{"compound": "HgIn4Se3", "space_group": "Pmn21", "method": "r2SCAN+rVV10", "net moment [μB/formula unit]": 0.00}
{"compound": "NiNpMoO6", "space_group": "P-31c", "method": "r2SCAN+U", "net moment [μB/formula unit]": 1.00}
{"compound": "Al2MgP2", "space_group": "P63/mmc", "method": "r2SCAN meta-GGA", "net moment [μB/formula unit]": 0.00}
{"compound": "CaCdBe2F8", "space_group": "I-4", "method": "r2SCAN meta-GGA", "net moment [μB/formula unit]": 0.00}
{"compound": "K2NaNpBr8", "space_group": "P2/m", "method": "r2SCAN+rVV10", "net moment [μB/formula unit]": 0.00}
{"compound": "Nb2Ta", "space_group": "I4/mmm", "method": "r2SCAN meta-GGA", "net moment [μB/formula unit]": 0.00}
{"compound": "TlAgHg2S4", "space_group": "I-4", "method": "r2SCAN+rVV10", "net moment [μB/formula unit]": 0.00}
{"compound": "C2Sn2TaV2", "space_group": "R-3m", "method": "DFT (PBEsol)", "net moment [μB/formula unit]": 0.00}
{"compound": "CoCrF6Na", "space_group": "P42nm", "method": "r2SCAN meta-GGA", "remark": "another spin order may be lower", "net moment [μB/formula unit]": 6.00}
{"compound": "Fe2NbRu2Sn2Ti", "space_group": "P-4m2", "method": "r2SCAN meta-GGA", "net moment [μB/formula unit]": 0.00}
{"compound": "Ag3GeS3Cl", "space_group": "Cmc21", "method": "r2SCAN meta-GGA", "net moment [μB/formula unit]": 0.00}
{"compound": "BaGa2H2", "space_group": "P-3m1", "method": "r2SCAN+D3", "net moment [μB/formula unit]": 0.00}
{"compound": "AsGe7Te6", "space_group": "R-3", "method": "revTPSS", "net moment [μB/formula unit]": 0.00}
{"compound": "Ba3O4Sr", "space_group": "I4/mmm", "method": "HSE06 hybrid DFT", "net moment [μB/formula unit]": 0.00}
{"compound": "LiO4TiV", "space_group": "C2/m", "method": "r2SCAN+U", "net moment [μB/formula unit]": 0.00}
{"compound": "Ca2O16Zr7", "space_group": "P-1", "method": "r2SCAN meta-GGA", "net moment [μB/formula unit]": 0.00}
{"compound": "B2CaIr2", "space_group": "Fddd", "method": "r2SCAN meta-GGA", "net moment [μB/formula unit]": 0.00}
{"compound": "PtGeTe2Br2", "space_group": "P3m1", "method": "r2SCAN+rVV10", "net moment [μB/formula unit]": 0.00}
{"compound": "Cu2Mg3Sb3", "space_group": "Imm2", "method": "r2SCAN meta-GGA", "net moment [μB/formula unit]": 0.00}
{"compound": "Co6MoW", "space_group": "P-6m2", "method": "RPBE", "remark": "other calculations of this phase find no net moment", "net moment [μB/formula unit]": 1.96}
{"compound": "Ti2WO7", "space_group": "P-1", "method": "r2SCAN+rVV10", "net moment [μB/formula unit]": 0.00}
{"compound": "AgCa4Te5", "space_group": "I4/m", "method": "r2SCAN meta-GGA", "net moment [μB/formula unit]": 0.00}
{"compound": "Cd2InPd", "space_group": "P63/mmc", "method": "r2SCAN meta-GGA", "net moment [μB/formula unit]": 0.00}
{"compound": "rock-salt strontium monoselenide", "space_group": "Fm-3m", "method": "DFT (PBE)", "net moment [μB/formula unit]": 0.00}